Simulation summary

| Formula | Space group | Theory | Result |
|---|---|---|---|
| CuBa2TeO6 | No. 12 | r²SCAN | unit cell volume 569.2 Å³; number of atoms in the cell 40 |
| ScZnAlO4 | R3m | PBEsol | unit cell volume (hexagonal axes, Z = 3) 225.7 Å³ |
| LaRhBC | P4/nmm | rev-vdW-DF2 | unit cell volume (8 atoms) 117.3 Å³ |
| NaAg2YCl6 | R-3 | LDA | volume of the conventional unit cell (hexagonal axes) 709.4 Å³; number of formula units Z 3 |
| B1 MgTe | - | PBEsol | cell volume V 206.0 Å³; number of formula units Z 4; volume per atom 25.75 Å³ |
| Zn2SrK2S4 | No. 12 | vdW-DF2 | conventional cell volume 489.4 Å³; number of formula units Z 2 |
| GeBrF | Pnma | r²SCAN+rVV10 | cell volume V 282.2 Å³; number of atoms in the cell 12 |
| Sn3Se7 | No. 1 | r²SCAN+rVV10 | unit cell volume (80 atoms) 2162 Å³; volume per atom 27.03 Å³ |
| Ga6Al2Y | No. 191 | PET-OMat-S (machine-learned potential) | cell volume 170.5 Å³; number of formula units Z 1 |
| GeO2 | C2221 | MACE-MPA-0 (machine-learned potential) | volume of the conventional unit cell 414.9 Å³; number of formula units Z 8 |
| CuAu-ordered Ga2SbAs | - | PBE+D3(BJ) | unit cell volume 103.7 Å³; number of formula units Z 1 |
| CuCo8NbTi2 | No. 25 | PBEsol | unit cell volume (Z = 1) 138.9 Å³; volume per atom 11.57 Å³ |